Simulation summary

| Compound | Space group | Case | Theory | Result |
|---|---|---|---|---|
| scheelite lutetium orthovanadate(101) slab | - | d_slab = 4.5 Å | HSE | mean distance to the nearest neighbour 1.770 Å; distance between the film's outermost nuclei 4.082 Å; shortest distance between two atoms 1.665 Å |
| silver copper indium selenide (AgCu2InSe4) | I-42m | constrained to the AgCd2InSe4 lattice | r²SCAN | mean distance to the nearest neighbour 2.599 Å; mean distance from the Cu site to its 4 nearest neighbours 2.549 Å |
| Rh3Pt7 intermetallic | - | slab model of the (100) surface, t_film ≈ 14 Å, surface ∥ parent {110}_cubic, outermost Pt → Pd | GGA-PBEsol | mean distance to the nearest neighbour 2.672 Å; height between the outermost atoms 12.19 Å; distance from a replaced site to the nearest atom of the rest of the film 2.670 Å |
| hafnium indium boride (Hf2InB2) | Cmmm | (110)-oriented surface, d_slab = 6.1 Å | r²SCAN | mean distance to the nearest neighbour 2.220 Å; distance between the film's outermost nuclei 5.116 Å; shortest distance between two atoms 1.712 Å |
| zirconium iron oxide (ZrFe5O3) | P31m | constrained to the ZrTi5O3 lattice | GGA-PBEsol | mean distance to the nearest neighbour 1.966 Å; mean distance from the Fe site to its 3 nearest neighbours 2.219 Å |
| Ga4Se3S | P63mc | uniaxial strain ∥ [1-100]: +2.4%, transverse dimensions constant | r²SCAN+D3(BJ) | mean distance to the nearest neighbour 2.426 Å; shortest distance from Se to its first shell of neighbours 2.452 Å; longest distance from Se to its first shell of neighbours 2.469 Å |
| PtSbSe | P3m1 | (11-20) surface, 11.7 Å film | r²SCAN | mean distance to the nearest neighbour 2.546 Å; distance between the film's outermost nuclei 10.82 Å; shortest distance between two atoms 2.424 Å |
| Rh3Co4Ni intermetallic | Pm | applied [100]–[010] shear of +4.5% | GGA-PBEsol | mean distance to the nearest neighbour 2.445 Å; shortest distance from Rh to its first shell of neighbours 2.487 Å; longest distance from Rh to its first shell of neighbours 2.645 Å |
| Os2Ca2Ge2C | C2/m | applied [010]–[001] shear of +3.6% | r²SCAN | mean distance to the nearest neighbour 2.263 Å; shortest distance from Os to its first shell of neighbours 1.867 Å; longest distance from Os to its first shell of neighbours 1.867 Å |
| TaRu intermetallic | P4/nmm | constrained to the VRu lattice | r²SCAN | mean distance to the nearest neighbour 2.505 Å; mean distance from the Ta site to its 8 nearest neighbours 2.600 Å |
| InCl2Br | C2/m | applied [010]–[001] shear of +3% | HSE06+D3 | mean distance to the nearest neighbour 2.569 Å; shortest distance from Cl to its first shell of neighbours 2.536 Å; longest distance from Cl to its first shell of neighbours 2.542 Å |
| Co2Ag intermetallic | P-3m1 | (10-11)-oriented surface, d_slab = 4.5 Å | r²SCAN | mean distance to the nearest neighbour 2.440 Å; distance between the film's outermost nuclei 2.915 Å; shortest distance between two atoms 2.319 Å |
| Sc2HfZn6 intermetallic | P6/mmm | (10-10)-oriented surface, d_slab = 6.4 Å | r²SCAN | mean distance to the nearest neighbour 2.637 Å; distance between the film's outermost nuclei 4.347 Å; shortest distance between two atoms 2.496 Å |
| Co3Sn2 intermetallic | P4/mmm | constrained to the Co3Ga2 lattice | r²SCAN | mean distance to the nearest neighbour 2.452 Å; mean distance from the Sn site to its 8 nearest neighbours 2.502 Å |
| Na3NO3Se | R3c | constrained to the Ag3NO3Se lattice | GGA-PBEsol | mean distance to the nearest neighbour 1.937 Å; mean distance from the Na site to its 2 nearest neighbours 2.344 Å |
| Eu2Au10AlGa intermetallic | P-4m2 | constrained to the Ca2Au10AlGa lattice | GGA-PBEsol | mean distance to the nearest neighbour 2.754 Å; mean distance from the Eu site to its 12 nearest neighbours 3.187 Å |
| platinum copper arsenide (Pt6Cu5As) | Immm | (001)-oriented surface, d_slab = 17.6 Å | r²SCAN | mean distance to the nearest neighbour 2.572 Å; distance between the film's outermost nuclei 16.26 Å; shortest distance between two atoms 2.498 Å |
| lead calcium molybdenum oxide (Pb2CaMoO6) | C2/m | constrained to the Ba2CaMoO6 lattice | HSE | mean distance to the nearest neighbour 2.082 Å; mean distance from the Pb site to its 12 nearest neighbours 2.993 Å |
| potassium fluoride(110) slab | Pm-3m | d_slab = 6.7 Å | HSE | mean distance to the nearest neighbour 2.761 Å; distance between the film's outermost nuclei 4.505 Å; shortest distance between two atoms 2.751 Å |
| Pd8CuAuIn6 intermetallic | I4/mmm | uniaxial strain ∥ [100]: -1.5%, transverse dimensions constant | r²SCAN | mean distance to the nearest neighbour 2.758 Å; shortest distance from Au to its first shell of neighbours 2.729 Å; longest distance from Au to its first shell of neighbours 3.250 Å |
| Zn3S2Te | I-4m2 | (001) plane strained biaxially by +3.6%, remaining dimensions unchanged | HSE | mean distance to the nearest neighbour 2.481 Å; shortest distance from Te to its first shell of neighbours 2.655 Å; longest distance from Te to its first shell of neighbours 2.655 Å |
| AlGeO3(10-10) slab | P-31m | d_slab = 8.4 Å | HSE | mean distance to the nearest neighbour 1.787 Å; distance between the film's outermost nuclei 7.162 Å; shortest distance between two atoms 1.766 Å |
| SrMg2Ir2 intermetallic | - | slab model of the (100) surface, around 11 Å in thickness, indices relative to the ordered structure's axes, outermost Ir exchanged for Ru | GGA-PBEsol | mean distance to the nearest neighbour 2.630 Å; height between the outermost atoms 8.712 Å; distance from a replaced site to the nearest atom of the rest of the film 2.621 Å |
| magnesium zinc oxide (Mg2ZnO3) | Cc | (001) plane strained biaxially by +2.4%, remaining dimensions unchanged | r²SCAN | mean distance to the nearest neighbour 1.995 Å; shortest distance from Zn to its first shell of neighbours 2.009 Å; longest distance from Zn to its first shell of neighbours 2.017 Å |
| BaS2 | I4/mcm | on the lattice of SrS2 | r²SCAN | mean distance to the nearest neighbour 2.414 Å; mean distance from the Ba site to its 8 nearest neighbours 3.110 Å |
| Mg3IrAu2 intermetallic | P4/mmm | (110)-oriented surface, d_slab = 6.6 Å | r²SCAN | mean distance to the nearest neighbour 2.712 Å; distance between the film's outermost nuclei 4.660 Å; shortest distance between two atoms 2.568 Å |
| Ba4Ge3O10 | I4/mmm | on the lattice of Ba4Sn3O10 | r²SCAN | mean distance to the nearest neighbour 2.153 Å; mean distance from the Ge site to its 6 nearest neighbours 2.011 Å |
| gallium tin antimonide (GaSn2Sb) | I-42d | (110)-oriented surface, d_slab = 4.5 Å | r²SCAN | mean distance to the nearest neighbour 2.867 Å; distance between the film's outermost nuclei 3.025 Å; shortest distance between two atoms 2.778 Å |
| hedenbergite (FeCaSi2O6) | - | ferromagnetic order | r²SCAN | mean distance to the nearest neighbour 1.735 Å |
| Ta2VRu5 intermetallic | Pbam | (100)-oriented surface, d_slab = 8.0 Å | r²SCAN | mean distance to the nearest neighbour 2.479 Å; distance between the film's outermost nuclei 6.881 Å; shortest distance between two atoms 2.273 Å |
| Ti2TaSe4Te2 | P3m1 | constrained to the TaMo2Se4Te2 lattice | r²SCAN+D3(BJ) | mean distance to the nearest neighbour 2.620 Å; mean distance from the Ti site to its 6 nearest neighbours 2.542 Å |
| 2H-YCuO2 | P63/mmc | +1.2% shear strain between [11-20] and [1-100] | r²SCAN | mean distance to the nearest neighbour 1.925 Å; shortest distance from Y to its first shell of neighbours 2.277 Å; longest distance from Y to its first shell of neighbours 2.288 Å |